Computed values

compound; space group; theory; result
Gd3ScS6; #11; DFT (PBE); volume of the unit cell (20 atoms) 424.4 Å³
RhCu5; #12; PET-OMat-S (machine-learned potential); "volume of the unit cell 147.5 Å³; number of formula units Z 2"